Calculated properties

r²SCAN run on LaAlO3 (P-6m2) finished: unit-cell volume = 82.42 Å³, number of formula units Z = 1, volume per atom = 16.48 Å³